r²SCAN+rVV10 gives La₃GaSb (lanthanum gallium antimonide) (space group P2₁/m, No. 11) an elastic tensor component C11 of 84.3 GPa, an elastic tensor component C12 of 33.7 GPa, an elastic tensor component C13 of 32.9 GPa, an elastic tensor component C22 of 93.9 GPa, an elastic tensor component C23 of 27.2 GPa and an elastic tensor component C33 of 79.3 GPa.